Task: estimate the DFT (r2SCAN) result for Al$_{4}$ZnTi$_{5}$ (P4/mmm).
Answer: energy above hull 0.0 meV/atom, cohesive energy 4.34 eV/atom, states at Fermi level 0.61 per eV per atom, unenhanced Sommerfeld coefficient 14.5 mJ/(mol K²) and density 4.29 g/cm³

Q: What does DFT (r2SCAN) give for SnZrTe (P4/nmm)?
A: The isochoric heat capacity (50 K) is 27.3 J/(mol K), the isochoric heat capacity (100 K) is 54.9 J/(mol K), the isochoric heat capacity (200 K) is 69.0 J/(mol K), the isochoric heat capacity (298 K) is 72.0 J/(mol K), the isochoric heat capacity (600 K) is 74.1 J/(mol K) and the isochoric heat capacity (1000 K) is 74.7 J/(mol K).

Task: estimate the DFT (r2SCAN) result for ZnNi$_{2}$La (Pmmn).
Answer: energy above hull 21 meV/atom, cohesive energy 4.01 eV/atom, states at Fermi level 0.47 per eV per atom, unenhanced Sommerfeld coefficient 4.40 mJ/(mol K²) and density 7.43 g/cm³

Task: estimate the r²SCAN+U result for NiLaSrO$_{4}$ (Cmcm).
Answer: energy above hull 9 meV/atom, states at Fermi level 0.11 per eV per atom, unenhanced Sommerfeld coefficient 1.89 mJ/(mol K²) and density 6.37 g/cm³

Task: estimate the r²SCAN, harmonic, at constant volume result for calcite-type GaBO$_{3}$.
Answer: harmonic heat capacity at 298 K by r2SCAN 75.0 J/(mol K)

Task: estimate the DFT (r2SCAN) result for Be$_{12}$Mn (I4/mmm).
Answer: energy above hull 9 meV/atom, cohesive energy 3.81 eV/atom, states at Fermi level 0.18 per eV per atom, unenhanced Sommerfeld coefficient 5.5 mJ/(mol K²) and density 2.53 g/cm³
When Be12Mn (I4/mmm) is measured, the density is 2.4 g/cm³ (298 K).

Q: What does DFT (r2SCAN) give for ZnAuTi (P$\bar{6}$2m)?
A: The energy above hull is 13 meV/atom, the cohesive energy is 3.58 eV/atom, the states at Fermi level is 0.35 per eV per atom, the unenhanced Sommerfeld coefficient is 2.46 mJ/(mol K²), the density is 10.68 g/cm³ and the formation energy with spin-orbit coupling is -0.420 eV/atom.

Q: What does DFT (r2SCAN) give for ZnCa$_{2}$As$_{2}$ (Cmc2$_{1}$)?
A: The vibrational entropy (50 K) is 17.0 J/(mol K), the vibrational entropy (100 K) is 59.0 J/(mol K), the vibrational entropy (200 K) is 128.0 J/(mol K), the vibrational entropy (298 K) is 174.0 J/(mol K), the vibrational entropy (600 K) is 259.0 J/(mol K) and the vibrational entropy (1000 K) is 322.0 J/(mol K).

Q: What does DFT (r2SCAN) give for Pt$_{2}$Rh$_{2}$Ca$_{3}$Ge$_{4}$ (Immm)?
A: The energy above hull is 0.0 meV/atom, the cohesive energy is 4.93 eV/atom, the states at Fermi level is 0.38 per eV per atom, the unenhanced Sommerfeld coefficient is 9.9 mJ/(mol K²), the density is 7.71 g/cm³ and the formation energy with spin-orbit coupling is -0.921 eV/atom.

Q: What does DFT (r2SCAN) give for MgSc$_{3}$N (Cm)?
A: The energy above hull is 62 meV/atom, the cohesive energy is 4.56 eV/atom, the states at Fermi level is 0.72 per eV per atom, the unenhanced Sommerfeld coefficient is 8.50 mJ/(mol K²) and the density is 3.02 g/cm³.

Task: estimate the DFT (r2SCAN) result for CdPt$_{5}$Sb (P4/mmm).
Answer: energy above hull 0.0 meV/atom, cohesive energy 4.89 eV/atom, states at Fermi level 0.37 per eV per atom, unenhanced Sommerfeld coefficient 6.02 mJ/(mol K²), density 16.46 g/cm³ and formation energy with spin-orbit coupling -0.270 eV/atom

Task: estimate the r²SCAN+rVV10 result for a-Sb$_{36}$Te$_{34}$Ge$_{30}$ (remark: a learned potential made the glass).
Answer: vibrational entropy at 300 K 5.48 k_B per atom and zero-point energy 21.0 meV/atom

Q: What does DFT (r2SCAN) give for RhAg$_{2}$SrF$_{8}$ (P2/m)?
A: The vibrational entropy (50 K) is 42 J/(mol K), the vibrational entropy (100 K) is 118 J/(mol K), the vibrational entropy (200 K) is 251 J/(mol K), the vibrational entropy (298 K) is 349 J/(mol K), the vibrational entropy (600 K) is 544 J/(mol K) and the vibrational entropy (1000 K) is 694 J/(mol K).

Q: What does r²SCAN+U give for Ir$_{2}$NiCa$_{7}$O$_{12}$ (R32)?
A: The vibrational entropy (50 K) is 24 J/(mol K), the vibrational entropy (100 K) is 112 J/(mol K), the vibrational entropy (200 K) is 315 J/(mol K), the vibrational entropy (298 K) is 480 J/(mol K), the vibrational entropy (600 K) is 823 J/(mol K) and the vibrational entropy (1000 K) is 1093 J/(mol K).

Q: What does DFT (r2SCAN) give for ZnAg (I4$_{1}$/amd)?
A: The energy above hull is 17 meV/atom, the cohesive energy is 2.20 eV/atom, the states at Fermi level is 0.21 per eV per atom, the unenhanced Sommerfeld coefficient is 0.98 mJ/(mol K²) and the density is 9.22 g/cm³.

Q: What does r²SCAN+U+rVV10 give for Fe$_{2}$Cs$_{3}$Br$_{9}$ (P6$_{3}$/mmc)?
A: The isochoric heat capacity (50 K) is 202 J/(mol K), the isochoric heat capacity (100 K) is 287 J/(mol K), the isochoric heat capacity (200 K) is 330 J/(mol K), the isochoric heat capacity (298 K) is 340 J/(mol K), the isochoric heat capacity (600 K) is 347 J/(mol K) and the isochoric heat capacity (1000 K) is 349 J/(mol K).